Calculated properties

When CrMo₂Si₆ (C222, no. 21) is calculated with DFT (PBEsol), the volume of the unit cell is 229.6 Å³ and the number of formula units Z is 2.
We ran r2SCAN+rVV10 on AlCuPtTi (F4̄3m, no. 216) and found that its conventional cell volume is 226.5 Å³, its number of formula units Z is 4 and its volume per atom is 14.16 Å³.
When Sn₄Cu₄Er₃ (Immm, no. 71) is calculated with r2SCAN meta-GGA, the unit-cell volume is 442.0 Å³ and the number of formula units Z is 2.
We ran PET-OMAD-S+D3(BJ) (machine-learned potential) on ordered In₀.₆Al₀.₄As₀.₄Sb₀.₆ (Imm2, no. 44) and found that its unit cell volume (20 atoms) is 574.9 Å³.
When CrSc₂N₃ (I4/mmm, no. 139) is calculated with DFT (PBEsol) (remark: not the ground state), the unit cell volume is 123.1 Å³ and the number of atoms in the cell is 12.
We ran r2SCAN+U on V₂F₅ (P2₁/c, no. 14) and found that its unit cell volume is 339.1 Å³, its number of formula units Z is 4 and its volume per atom is 12.11 Å³.
We ran r2SCAN meta-GGA on LiHF₂ (R3̄m, no. 166) and found that its unit cell volume (hexagonal axes, Z = 3) is 99.36 Å³.
When Ag₃Tb₂CsSe₅ (Cmcm, no. 63) is calculated with r2SCAN+rVV10, the cell volume V (Z = 4) is 1144 Å³ and the volume per atom is 26.01 Å³.
When CdNiSb₄ (P2₁/c, no. 14) is calculated with PET-OMat-S (machine-learned potential), the unit cell volume is 297.7 Å³ and the number of atoms in the cell is 12.
We ran PET-OMat-S (machine-learned potential) on ordered BaZn₀.₅Cd₀.₅ (Imm2, no. 44) and found that its unit cell volume is 285.0 Å³ and its number of atoms in the cell is 8.
We ran vdW-DF2 on SiCl₄ (I4̄3m, no. 217) and found that its volume of the conventional unit cell (Z = 2) is 329.9 Å³ and its volume per atom is 32.99 Å³.
We ran r2SCAN+rVV10 on wurtzite MgS (P63mc) and found that its unit cell volume is 90.04 Å³ and its number of formula units Z is 2.
We ran r2SCAN+rVV10 on TlAgCdSe2 (P21/m) and found that its volume of the unit cell is 264.5 Å³ and its number of atoms in the cell is 10.
We ran r2SCAN meta-GGA on Ta₄TiB₆ (Cmmm, no. 65) and found that its conventional cell volume (Z = 2) is 231.2 Å³.
When GaPd₂La (Pnma, no. 62) is calculated with r2SCAN meta-GGA, the cell volume is 318.1 Å³, the number of formula units Z is 4 and the volume per atom is 19.88 Å³.
We ran r2SCAN meta-GGA on Pd₃Ca₂O₅ (Cccm, no. 66) and found that its unit cell volume (Z = 16) is 1914 Å³.
When berndtite (SnS₂) (P3̄m1, no. 164) is calculated with PET-MAD-S 1.6+D3(BJ) (machine-learned potential), the unit cell volume is 68.67 Å³ and the number of formula units Z is 1.
We ran SevenNet-l3i5 (machine-learned potential) on Cs2Sn2Cl3Br3 (P4mm) and found that its unit-cell volume is 382.8 Å³ and its number of formula units Z is 1.
When AlPt₂O₆ (P4₂/mnm, no. 136) is calculated with r2SCAN meta-GGA, the unit-cell volume is 182.9 Å³ and the number of formula units Z is 2.
When Sb₂O₃ (Pccn, no. 56) is calculated with MACE-MPA-0 (machine-learned potential), the unit cell volume (Z = 4) is 376.7 Å³.
When Pt₅Co (P6̄2m, no. 189) is calculated with SevenNet-0 (machine-learned potential), the unit-cell volume is 90.55 Å³ and the number of formula units Z is 1.
When InS (Pnnm, no. 58) is calculated with r2SCAN meta-GGA, the conventional cell volume is 199.0 Å³ and the number of atoms in the cell is 8.
We ran PET-OMAD-S (machine-learned potential) on TiBaN₂ (P4/nmm, no. 129) and found that its cell volume (8 atoms) is 125.0 Å³ and its volume per atom is 15.63 Å³.
When NiZrGeSi (Pmn2₁, no. 31) is calculated with HSE12s, the unit cell volume is 119.4 Å³, the number of atoms in the cell is 8 and the volume per atom is 14.92 Å³.
When Cu₂MgGeSe₄ (I4̄2m, no. 121) is calculated with HSE06 hybrid DFT, the unit cell volume is 365.3 Å³ and the number of formula units Z is 2.
We ran DFT (PBE) on LaLuAl2O6 (I-42m) and found that its conventional cell volume (20 atoms) is 210.9 Å³.
We ran r2SCAN meta-GGA on PoSe₃ (Im3̄m, no. 229) and found that its unit cell volume (8 atoms) is 207.8 Å³ and its volume per atom is 25.98 Å³.
We ran PET-OMat-S (machine-learned potential) on CrCuBaYO₅ (P4mm, no. 99) and found that its cell volume (Z = 1) is 119.6 Å³ and its volume per atom is 13.29 Å³.
We ran DFT-LDA on PbSe (P63/mmc) and found that its unit-cell volume is 111.1 Å³ and its number of atoms in the cell is 4.
When Ru₂YP₂ (I4/mmm, no. 139) is calculated with rSCAN, the unit cell volume (10 atoms) is 155.6 Å³ and the volume per atom is 15.56 Å³.
We ran r2SCAN meta-GGA on V₅Cs₂O₁₃ (I4mm, no. 107) and found that its conventional cell volume (40 atoms) is 714.0 Å³.
When AlV₃B₂ (Pmmn, no. 59) is calculated with r2SCAN meta-GGA, the unit cell volume is 128.6 Å³, the number of atoms in the cell is 12 and the volume per atom is 10.72 Å³.